Calculated properties

- SnCd$_{3}$Hg$_{3}$TlAs$_{3}$Se$_{12}$ (P1): r2SCAN+rVV10 total magnetic moment 0.00 μB/formula unit
- SnFePa (F$\bar{4}$3m): r2SCAN total magnetic moment 1.00 μB/formula unit
- GdFe$_2$Ge$_2$ (I4/mmm): r2SCAN total magnetic moment 12.36 μB/formula unit
- GaMo$_{2}$N (P6$_{3}$/mmc): PBEsol total magnetic moment 0.00 μB/formula unit
- NiCoSrBaO$_{5}$ (Pmmm): PBE+U (remark: doubtful: the run may have ended in a false, metastable or unconverged electronic or spin state; another spin order may be lower) total magnetic moment 4.98 μB/formula unit
- Ta7S12 (P-31m): r2SCAN+rVV10 (remark: the magnetic order is undecided) total magnetic moment 0.00 μB/formula unit
- LiNbO3-type magnesium titanate (R3c): r2SCAN total magnetic moment 0.00 μB/formula unit
- FeRb$_{3}$H$_{6}$ (Fm$\bar{3}$m): LDA (VWN) (remark: another spin order may be lower) total magnetic moment 1.0 μB/formula unit
- Dy$_3$InN (Pm$\bar{3}$m): PBE (remark: 4f moments left out) total magnetic moment 0.00 μB/formula unit
- AgCo$_{3}$ (Pmmm): r2SCAN (remark: another spin order may be lower) total magnetic moment 5.63 μB/formula unit
- Nb7Fe6 (R-3m): PBEsol (remark: other calculations of this phase find no net moment) total magnetic moment 5.83 μB/formula unit
- Al$_{2}$Mn$_{3}$Si (Cmmm): HSE06 (remark: another spin order may be lower) total magnetic moment 10.85 μB/formula unit
- Ni3Pt (P63/mmc): HSE06 total magnetic moment 3.21 μB/formula unit
- Mn$_{3}$Rb$_{4}$F$_{12}$ (Cmmm): r2SCAN+U (remark: the magnetic order is undecided) total magnetic moment 0.00 μB/formula unit
- CrSnF6 (R-3): LDA (remark: another spin order may be lower) total magnetic moment 3.58 μB/formula unit
- Ti$_{4}$CO$_{4}$ (P$\bar{3}$): r2SCAN+rVV10 total magnetic moment 0.00 μB/formula unit
- NiScBN (P4/nmm): r2SCAN total magnetic moment 0.00 μB/formula unit
- CuLa$_{2}$SrO$_{5}$ (Pnnm): r2SCAN total magnetic moment 0.00 μB/formula unit
- Tb2Ni2Sn (P4/mbm): v2-sregTM (remark: other calculations of this phase find no net moment) total magnetic moment 12.14 μB/formula unit
- L10 silver antimony telluride: r2SCAN+rVV10 total magnetic moment 0.00 μB/formula unit
- RbKTi4W10Bi2 (P4/nmm): r2SCAN+rVV10 (remark: the magnetic order is undecided) total magnetic moment 1.99 μB/formula unit
- Gd$_{5}$Si$_{3}$ (P6$_{3}$/mcm): LAK total magnetic moment 37.95 μB/formula unit
- Be2Al2Se5 (P21): r2SCAN+rVV10 total magnetic moment 0.00 μB/formula unit
- V$_{5}$Ba$_{5}$O$_{14}$ (P$\bar{3}$m1): r2SCAN total magnetic moment 1.00 μB/formula unit